First-principles data

r2SCAN+rVV10 predicts that US2Cl2 [C2/m] has a Vzz at the Cl nucleus of -4.38 ×10²¹ V/m², an asymmetry parameter of the electric field gradient at Cl of 0.85, an absolute value of the nuclear quadrupole coupling constant of chlorine of 8.66 MHz and a highest Cl NQR frequency of 4.82 MHz.
r²SCAN gives Sn₂Sc₆O [Fm3̄m] (remark: metallic, and in good metals electrons carry most of the heat) a Wiedemann–Franz estimate of the electron thermal conductivity in PBEsol at 300 K of 8.6 W/(m K), a B/G of 1.85, a longitudinal elastic wave velocity (vl) of 5.50 km/s, a transverse speed of sound of 3.08 km/s, a Debye-averaged speed of sound of 3.43 km/s, a θ_Debye of 377 K and a minimum lattice contribution to the thermal conductivity of 0.88 W/(m K).
r2SCAN+rVV10 gives a Cu₃TaSe₄ (110)/YFeO₃ (001) junction a shortest interatomic distance across the interface of 1.91 Å.
r²SCAN predicts that a tungsten dopant on a scandium site (W(Sc)) in NiAs-type ScTe (site fraction 1/24) has an a-axis lattice constant of 4.129 Å, a cell parameter along the c axis of 6.882 Å, an average of the 6 shortest interatomic distances from the doping site of 2.853 Å and a volume change per atom of -1.183 %.
GGA-PBEsol predicts that a gold dopant on a copper site (Au(Cu)) in Bi₄CuNi₂ [P2₁/m] (site fraction 1/4) has an a-axis lattice constant of 3.919 Å, a length of lattice vector b of 12.60 Å, a cell parameter along the c axis of 6.717 Å, an average of the 2 shortest interatomic distances from the doping site of 2.518 Å and a volume change per atom of 1.243 %.
r2SCAN with HSE06 band edges gives a nitrogen dopant on an oxygen site (N(O)) in WCu₂O₄ [P1̄] (Wyckoff 2i, at 0.13 0.66 0.6 in direct coordinates) (remark: further charges may be stable) a number of unpaired spins in charge state 0 of 1 and a number of unpaired spins in charge state -1 of 0.00.
HSE gives LiSb₄F₁₃ [I4̄] a calculated VBM–CBM gap of 6.1 eV.
r2SCAN+D3 gives B2 TlBr an a-axis lattice constant of 3.962 Å. In the lab, it shows a = 3.97 Å (CsCl type, 298 K).
r²SCAN gives InPt₂SrGe [P2₁/m] an imaginary dielectric function ε2 (interband only) at 3 eV of 8.0 and an imaginary dielectric function ε2 (interband only) at 5 eV of 5.9.
r²SCAN gives RbLaSiO4 [P212121] a modulus of elasticity in shear of 48 GPa and a Young's modulus E of 122 GPa.
HSE predicts that PbZnNaSb [F4̄3m] (with the lattice vectors of NaHgPbSb) has a calculated VBM–CBM gap of 0.0 eV.
r2SCAN+U+SOC predicts that electron transport in InCoTeO₆ [P312] has a (S²σ/τ)_max at T = 300 K of 2.4 ×10¹⁰ W/(m K² s), a (S²σ/τ)_max at T = 600 K of 6.9 ×10¹⁰ W/(m K² s) and a (S²σ/τ)_max at T = 900 K of 17 ×10¹⁰ W/(m K² s).
TASK gives ZrSnSe₄ [I4̄] a me* of 0.66 m_e.
r²SCAN gives Al₄Zn₂Ca₃ [C2/m] an unscreened intraband plasma energy of 3.42 eV, a lowest principal unscreened plasma frequency of 2.96 eV, a lowest plasmon energy of 12.69 eV, a localized surface plasmon resonance quality factor −ε1/ε2 at 633 nm of 0.41, a solar absorptance αs (opaque) of 40 % and a visible light transmittance of a 10 nm film of 25 %.
DFT-LDA gives Au substituting for Ru in Sc4RuZnGa2 [R-3m] (1 in 4) (remark: doubtful: it includes the strain energy of another functional's geometry) a substitution energy E_sub of -0.3 eV.
r²SCAN predicts that In₂PdRh₂Sc₅ [P4/mbm] has an average volume per atom of 20 A^3/atom.
r2SCAN+rVV10 predicts that a fcc Co (100)/SnO (001) junction has a shortest interatomic distance across the interface of 2.58 Å and a potential step due to the interface dipole of 0.63 eV.
r2SCAN+SOC gives holes in AgErGe [P6̄2m] (remark: The undoped crystal's own electrons and holes change the coefficient by 10 μV/K or more up to 10²⁰ per cm³ at 300 K, up to 10²¹ at 600 K and up to 10²¹ at 900 K, and the second set's often at heavier doping and lower temperature too. Those values, of which some even have their sign reversed, hang on the overlap, and on giving electrons and holes the same relaxation time. r2SCAN can close a real gap. In the DFT code and without spin-orbit coupling, HSE06 gives these bands no gap) a Seebeck coefficient (1e+18 cm⁻³ doping, 900 K) of -8 μV K⁻¹, a Seebeck coefficient (1e+19 cm⁻³ doping, 900 K) of -7 μV K⁻¹, a Seebeck coefficient (1e+20 cm⁻³ doping, 900 K) of 0 μV K⁻¹ and a Seebeck coefficient (1e+21 cm⁻³ doping, 900 K) of 54 μV K⁻¹.
r2SCAN+rVV10 predicts that CdRbSb [P6₃/mmc] has a DOS effective mass md* of the conduction band of 0.082 m_e, an electron effective density of states (Nc) at 300 K of 5.9e+17 cm^-3, an energy of the next conduction band above the lowest one of 0.10 eV, a mh of 0.32 m_e, a mdh* of 0.83 m_e and a valence band effective density of states Nv at 300 K of 1.9e+19 cm^-3.
r2SCAN+rVV10 with HSE06 band edges gives Al on Sn's site in MgZnSn2As4 [I-4] (site 2d at 0 0.5 0.75) a (0/-) level relative to the valence band maximum of 0.02 eV and a (0/-) level's depth below the conduction band minimum of 0.95 eV.
r2SCAN+rVV10 shifted to the HSE06 gap gives FeBa₂Se₃ [Pnma] a static index of refraction (electronic only) of 2.30, a high-frequency dielectric constant ε∞ of 5.30, a real part of the complex refractive index at 589 nm of 2.47, a long-wavelength birefringence of 0.051, a birefringence Δn at 589 nm of 0.129 and a photon energy hν at the 1 per micron onset of direct absorption of 2.46 eV.
HSE gives C₇H₁₃O₈N [P1] a calculated minimum vertical gap between the valence and conduction bands of 6.41 eV and a calculated Eg^SOC of 6.41 eV.
GGA-PBEsol gives AgBaSi₃ [I4mm] a lowest optical phonon frequency at Γ (imaginary shown as negative) of 109.0 cm^-1, an ab-plane electron-phonon resistivity at 300 K of 12.66 uOhm cm, a phonon-limited electrical resistivity ρc at 300 K of 64.59 uOhm cm, an electron-phonon coupling parameter of 0.357 and a 300 K electron mean free path of 11.43 nm.
r2SCAN+rVV10 gives Mg₄CsAsP₂ [P4/mmm] an electron effective mass in the ab plane of 0.35 m_e and an electron effective mass along c of 0.40 m_e.
r2SCAN with HSE06 band edges gives a praseodymium dopant on a potassium site (Pr(K)) in CrMnK₃O₈ [R3m] (Wyckoff position 3a at (0, 0, 0), chemical potentials set by the host's decomposition phases) (remark: further charges may be stable) a formation energy in the +2 charge state with the Fermi level at the valence band maximum of -2.59 eV and a formation energy in the +1 charge state with the Fermi level at the valence band maximum of -2.08 eV.
r²SCAN gives Ag₂CuAu₉ [Cmmm] (8 GPa) a DOS near EF (about ±0.4 eV) of 0.252 states/eV per atom.
r2SCAN+SOC predicts that electron transport in AlVFe₂ [Fm3̄m] (remark: The undoped crystal's own electrons and holes change the coefficient by 10 μV/K or more up to 10¹⁹ per cm³ at 300 K, up to 10²⁰ at 600 K and up to 10²⁰ at 900 K, and the second set's often at heavier doping and lower temperature too. Those values hang on the gap, and on giving electrons and holes the same relaxation time) has a Seebeck coefficient (1e+18 cm⁻³ doping, 300 K) of -217 μV K⁻¹, a Seebeck coefficient (1e+19 cm⁻³ doping, 300 K) of -264 μV K⁻¹, a Seebeck coefficient (1e+20 cm⁻³ doping, 300 K) of -111 μV K⁻¹ and a Seebeck coefficient (1e+21 cm⁻³ doping, 300 K) of -32 μV K⁻¹.
r2SCAN+U gives Fe₈O₉ [P1̄] a stiffness matrix element C24 of 3.2 GPa, a stiffness matrix element C25 of 2.0 GPa, a stiffness matrix element C26 of -1.8 GPa, a stiffness matrix element C34 of -5.0 GPa, a stiffness matrix element C35 of 2.2 GPa and a stiffness matrix element C36 of 0.0 GPa.
HSE predicts that La₆Sb₄O₁₂Se₃ [Fd3̄m] has a calculated VBM–CBM gap of 1.8 eV.
HSE predicts that HfPdSi [Pnma] has a calculated Eg^SOC of 0.00 eV.
G0W0 with spin-orbit coupling predicts that AlGeSe3 [R-3] has a calculated VBM–CBM gap of 2.3 eV.
r²SCAN predicts that the (1 1 2) face of Au₂AgCa₂ [Immm] has a r2SCAN E_ads(H₂, molecular) of -0.06 eV.